Gd0.25Y0.75VO4 [I41/amd], random alloy
functional: DFT (r2SCAN)
mixing energy: 0.4 meV/atom
interaction parameter: 0.014 eV per shared site
net spin moment: 0.00 μB/atom
density: 4.56 g/cm³
volume above Vegard's law: 0.0 %

Sc2.25Zr0.75Fe2Si3 [Cmcm], random alloy
functional: DFT (r2SCAN)
mixing energy: 13.7 meV/atom
interaction parameter: 0.194 eV per shared site
net spin moment: 0.00 μB/atom
density: 4.75 g/cm³
volume above Vegard's law: -0.2 %

Cu3AsS3Se [I-42m], random alloy
functional: DFT (r2SCAN)
mixing energy: 5.4 meV/atom
interaction parameter: 0.058 eV per shared site
density: 4.84 g/cm³
volume above Vegard's law: 0.0 %

Ag₂Zn₀.₂₅Fe₀.₇₅SiS₄ [#7], random substitutional alloy
functional: DFT (r2SCAN)
mixing energy: 0.1 meV/atom
interaction parameter: 0.003 eV per shared site
net spin moment: 0.00 μB/atom
density: 4.29 g/cm³
volume above Vegard's law: 0.0 %

Sc₀.₂₃₃Mg₀.₇₆₇Se [#225], random substitutional alloy
functional: DFT (r2SCAN)
mixing energy: 48.8 meV/atom
interaction parameter: 0.546 eV per shared site
density: 4.36 g/cm³
volume above Vegard's law: 0.5 %

Sc0.375Y0.625VO4 [I41/amd], random alloy
functional: DFT (r2SCAN)
mixing energy: 9.3 meV/atom
interaction parameter: 0.238 eV per shared site
density: 4.08 g/cm³
volume above Vegard's law: 0.1 %

Co0.5Cr0.5Si [P213], random alloy
functional: DFT (r2SCAN)
mixing energy: 40.3 meV/atom
interaction parameter: 0.323 eV per shared site
net spin moment: 0.26 μB/atom
density: 6.06 g/cm³
volume above Vegard's law: 0.4 %

AgInSe0.5S1.5 [I-42d], random alloy
functional: r²SCAN+rVV10
mixing energy: 1.8 meV/atom
interaction parameter: 0.020 eV per shared site
density: 5.15 g/cm³
volume above Vegard's law: -0.2 %

Sc0.5In1.5Ge2O7 [C2/m], random alloy
functional: DFT (r2SCAN)
mixing energy: 0.1 meV/atom
interaction parameter: 0.002 eV per shared site
density: 5.32 g/cm³
volume above Vegard's law: -0.2 %

BN₀.₈₇₅P₀.₁₂₅ [#194], random substitutional alloy
functional: r²SCAN+rVV10
remark: The cell didn't keep the structure that is given, since its atoms moved up to 1.7 Å from their sites, so its values are those of a distorted form
mixing energy: 114.3 meV/atom
interaction parameter: 2.090 eV per shared site
density: 1.92 g/cm³
volume above Vegard's law: 19.7 %

Nb₃Te₃S [#176], random substitutional alloy
functional: r²SCAN+rVV10
mixing energy: 46.0 meV/atom
interaction parameter: 0.429 eV per shared site
density: 6.74 g/cm³
volume above Vegard's law: 0.9 %